Calculated properties

the Hf-Pt-Al compound Hf$_6$PtAl$_2$ (P$\bar{6}$2m) was studied in PBEsol, quasi-harmonic to first order, where its mean linear thermal expansion from 300 to 1000 K by PBEsol equals 9.9 10⁻⁶/K, its mean linear thermal expansion at 300 K by PBEsol equals 9.6 10⁻⁶/K, its mean Grüneisen parameter at 300 K by PBEsol equals 1.79 and its thermal pressure coefficient at 300 K by PBEsol equals 3.67 MPa/K.